We ran DFT-r2SCAN on Sn₃Ge₂Pb₇ (Cm) and found that its volume is 36.9 Å³ per atom.